First-principles data

Calculations on TiGeSi in Cmcm with DFT (r2SCAN) yield an energy relative to the most stable decomposition products of 81 meV/atom, an atomisation energy per atom of 4.85 eV/atom and a density of states at the Fermi level of 0.28 per eV per atom.

Calculations on the fluorine vacancy in SrCF in C2/m with r2SCAN with HSE06 band edges yield an emission linewidth at 300 K for hole capture by the 0 charge state of 0.60 eV.